{"compound": "Ca2Cu3Zn4", "space_group": "Fmmm", "method": "r2SCAN", "distance to the convex hull [meV per atom]": 72, "atomisation energy per atom [eV atom⁻¹]": 2.58, "density of states at the Fermi energy [per eV per atom]": 0.40, "band-structure Sommerfeld coefficient γ_band [mJ/(mol K²)]": 8.37, "crystallographic density D_x [g/cc]": 5.82}
{"compound": "BaMgGe", "space_group": "P4/nmm", "method": "r2SCAN", "distance to the convex hull [meV per atom]": 0.0, "atomisation energy per atom [eV atom⁻¹]": 3.19, "density of states at the Fermi energy [per eV per atom]": 0.08, "band-structure Sommerfeld coefficient γ_band [mJ/(mol K²)]": 0.54, "crystallographic density D_x [g/cc]": 4.51, "experiment": "density = 4.54 g/cm³ (anti-PbFCl type, directly measured density)"}
{"compound": "Sc3Co", "space_group": "P212121", "method": "r2SCAN", "distance to the convex hull [meV per atom]": 17, "atomisation energy per atom [eV atom⁻¹]": 4.33, "density of states at the Fermi energy [per eV per atom]": 0.92, "band-structure Sommerfeld coefficient γ_band [mJ/(mol K²)]": 8.72, "crystallographic density D_x [g/cc]": 3.99}
{"compound": "Ba3MgGa2", "space_group": "P21/c", "method": "r2SCAN", "distance to the convex hull [meV per atom]": 95, "atomisation energy per atom [eV atom⁻¹]": 2.52, "density of states at the Fermi energy [per eV per atom]": 0.61, "band-structure Sommerfeld coefficient γ_band [mJ/(mol K²)]": 8.58, "crystallographic density D_x [g/cc]": 4.34}